Simulation summary

| crystal | space group | method | result |
|---|---|---|---|
| LuGaTeO6 | P312 | r2SCAN shifted to the HSE06 gap | long-wavelength limit of the optical refractive index n∞ 1.88; ε_inf 3.55; index of refraction n for 589 nm light 1.91; Δn (long-wavelength limit) 0.040; Δn(589 nm) 0.041; Abbe number (νd) 50 |
| Li5WBr8 | Cmmm | r2SCAN+U shifted to the HSE06 gap | long-wavelength limit of the optical refractive index n∞ 1.98; ε_inf 3.93; index of refraction n for 589 nm light 2.05; Δn (long-wavelength limit) 0.012; Δn(589 nm) 0.014; Abbe number (νd) 20 |
| Li3CuV4O12 | C2 | r2SCAN shifted to the HSE06 gap | long-wavelength limit of the optical refractive index n∞ 2.23; ε_inf 4.99; index of refraction n for 589 nm light 3.15; Δn (long-wavelength limit) 0.385; Δn(589 nm) 1.310; direct absorption onset at α = 1 μm⁻¹ 1.97 eV |
| Sr2H3Br | P-3m1 | r2SCAN shifted to the HSE06 gap | long-wavelength limit of the optical refractive index n∞ 1.96; ε_inf 3.83; index of refraction n for 589 nm light 2.03; Δn (long-wavelength limit) 0.051; Δn(589 nm) 0.072; Abbe number (νd) 17 |
| NaPbAlF6 | P-31c | r2SCAN shifted to the HSE06 gap | long-wavelength limit of the optical refractive index n∞ 1.52; ε_inf 2.30; index of refraction n for 589 nm light 1.53; Δn (long-wavelength limit) 0.001; Δn(589 nm) 0.000; Abbe number (νd) 52 |
| GdSBr | P2_1/c | r2SCAN+rVV10 shifted to the HSE06 gap | long-wavelength limit of the optical refractive index n∞ 2.25; ε_inf 5.04; index of refraction n for 589 nm light 2.34; Δn (long-wavelength limit) 0.115; Δn(589 nm) 0.141; Abbe number (νd) 18 |
| Na6SrI8 | Fm-3m | r2SCAN+rVV10 shifted to the HSE06 gap | long-wavelength limit of the optical refractive index n∞ 1.86; ε_inf 3.46; index of refraction n for 589 nm light 1.91; Abbe number (νd) 25; direct absorption onset at α = 1 μm⁻¹ 4.80 eV; calculated absorption onset relative to the band gap 0.02 eV |
| KVI4 | P-1 | r2SCAN+U+rVV10 shifted to the HSE06 gap | long-wavelength limit of the optical refractive index n∞ 2.23; ε_inf 4.99; index of refraction n for 589 nm light 2.13; Δn (long-wavelength limit) 0.285; Δn(589 nm) 0.346; direct absorption onset at α = 1 μm⁻¹ 1.64 eV |
| Zn2P3Cl | C2/c | r2SCAN shifted to the HSE06 gap | long-wavelength limit of the optical refractive index n∞ 2.74; ε_inf 7.49; index of refraction n for 589 nm light 2.96; Δn (long-wavelength limit) 0.166; Δn(589 nm) 0.248; direct absorption onset at α = 1 μm⁻¹ 3.00 eV |
| CsEuMnO3 | Cmcm | r2SCAN+U shifted to the HSE06 gap | long-wavelength limit of the optical refractive index n∞ 2.14; ε_inf 4.59; Δn (long-wavelength limit) 0.600; Δn(589 nm) 1.453; direct absorption onset at α = 1 μm⁻¹ 1.66 eV; calculated absorption onset relative to the band gap 0.01 eV |
| RbBrCl | I4/mmm | r2SCAN+rVV10 shifted to the HSE06 gap | long-wavelength limit of the optical refractive index n∞ 1.93; ε_inf 3.71; index of refraction n for 589 nm light 2.10; Δn (long-wavelength limit) 0.930; Δn(589 nm) 1.290; direct absorption onset at α = 1 μm⁻¹ 3.32 eV |
| BiInSe3 | R3m | r2SCAN+rVV10 shifted to the HSE06 gap | long-wavelength limit of the optical refractive index n∞ 3.58; ε_inf 12.9; index of refraction n for 589 nm light 4.90; Δn (long-wavelength limit) 0.009; Δn(589 nm) 0.162; direct absorption onset at α = 1 μm⁻¹ 1.46 eV |